Q: What does DFT-PBE give for η2-CuAl?
A: The total magnetic moment is 0.00 μB per formula unit.

Task: estimate the r2SCAN+U result for triclinic Ba$_4$Ni$_4$SiO$_3$(PO$_4$)(P$_2$O$_7$)$_3$ (space group No. 1) (remark: the magnetic order is undecided).
Answer: magnetic moment per formula unit 5.00 μB